Computed values

1. zircon-type AsDyO4: r²SCAN O quadrupolar coupling constant CQ (absolute value) 7.86 MHz, highest ν_NQR(O) 2.35 MHz